wurtzite GaP [P63mc] by revPBE => cell volume (Z = 2) 85.19 Å³
Al3InP2Sb2 [Cm] by PBE => cell volume 424.6 Å³, number of atoms in the cell 16, volume per atom 26.54 Å³
NiCuSb₂ [P3̄m1, trigonal] by r2SCAN => unit cell volume 73.08 Å³, number of atoms in the cell 4
Gd₂Co₁₇C₃ [R3̄m, rhombohedral] by PBE+U => cell volume (hexagonal axes) 776.2 Å³, number of formula units Z 3